DFT results

With HSE03, we obtain for Ta<sub>8</sub>Pd (I4/mmm, #139) a computed band gap of 0.00 eV. Calculations on In<sub>2</sub>Al<sub>4</sub>As<sub>5</sub>Sb (P3m1, #156) (+1% biaxial strain in the (0001) plane, other dimensions held) with r²SCAN0 yield a computed band gap of 2.02 eV. With DFT-HSE06, we obtain for inverse Heusler Mn2FeAl (F-43m) (on the lattice of Mn2FeGa) a computed band gap of 0.00 eV. Calculations on Ac<sub>3</sub>SbS<sub>6</sub> (Cmc2<sub>1</sub>, #36) with r²SCAN+rVV10 yield a computed band gap of 1.75 eV. Calculations on Tl2BeCl4 (P21/m) with r²SCAN+rVV10 yield a computed band gap of 4.02 eV. With DFT-r2SCAN, we obtain for Dy<sub>2</sub>CoSi<sub>2</sub> (C2/m, #12) (remark: 4f levels left out) a computed band gap of 0.00 eV. Calculations on Ca<sub>2</sub>Mn<sub>12</sub>P<sub>7</sub> (P-6, #174) with DFT-r2SCAN yield a computed band gap of 0.00 eV. Calculations on BaCuCoF<sub>6</sub> (C2, #5) with DFT-HSE06 yield a computed band gap of 3.56 eV.